Simulation summary

InAlN2 (space group Pna21, #33), Vac(Al), in equilibrium with the competing phases the host would decompose into by r2SCAN with HSE06 band edges (remark: further charges may be stable) -> formation energy ΔEf with the Fermi level at the center of the bandgap 6.10 eV
(101) AgCrHfS4 surface (space group Imma, #74), half a layer of Cr termination above Ag by r²SCAN -> out-of-plane displacement of outer chromium atoms (positive away from the slab centre) -0.56 angstrom
V3O2F6 (space group P-1) by r2SCAN+U -> effective mass of holes in the a direction 6.9 mₑ, hole effective mass along the b axis 14 mₑ
BeO(10−10)–TiN(001) interface by r2SCAN+rVV10 (remark: this method failed a lab check: a work of adhesion's change between two substrates) -> work of separation 0.740 J/m², effective work of adhesion min(W_sep, 2γ_metal) 0.743 J/m², contact angle (CA) 126 deg
BaSrCa2Sb2O (space group I4mm) by r2SCAN+rVV10 -> bulk modulus B 46 GPa
Li2GeO3 (space group Cmc21), F on O's site, site 8b at 0.15 0.18 0.4 by r2SCAN with HSE06 band edges -> zero-phonon line energy E_ZPL for capture of a hole by the defect with charge -1 3.88 eV, Franck–Condon shift for hole capture at charge -1 1.48 eV, mean phonon energy ħω for hole capture at q = -1 56 meV, lower bound on the Huang–Rhys factor S for hole capture in charge state -1 26.5, classical barrier for nonradiative hole capture in charge state -1 0.97 eV, PL peak position for radiative hole capture by the -1 charge state 2.40 eV
YVO4 (space group I41/amd, #141) by r²SCAN -> ε∞ (r2SCAN) 3.96
LiNbO3-type MgSnO3, vanadium replacing tin, defect formation energy minimized over growth conditions by r2SCAN with HSE06 band edges -> formation energy E_f of the defect with charge +1 for a Fermi level at the top of the valence band -2.14 eV, formation energy E_f of the defect with charge 0 for a Fermi level at the top of the valence band 0.74 eV, formation energy E_f of the defect with charge -1 for a Fermi level at the top of the valence band 4.45 eV
KTl2MnCl6 (space group P-1, #2) by r2SCAN+U+rVV10 shifted to the HSE06 gap -> computed excess of the optical onset over the energy gap 0.11 eV, direct absorption edge (α = 10 μm⁻¹) 4.59 eV, direct optical absorption coefficient α at λ = 589 nm 3.1 per μm, ideal solar cell efficiency η (thickness L = 0.5 μm, direct absorption) 21.5 %
YAuGa4 (space group Cmcm, #63) by r²SCAN -> Fermi-level DOS including spin-orbit effects 0.32 per eV per atom
Be4ZrTi (space group Immm, #71), (001) plane strained biaxially by +0.5% by HISS -> computed band-gap energy 0.00 eV
CaI2(0001) [P-3m1] on AgInO2(01-12) [R-3m] by r2SCAN+rVV10 -> work of separation 0.284 J/m², shortest interfacial contact distance 3.11 angstrom, interface dipole potential step ΔV -0.346 eV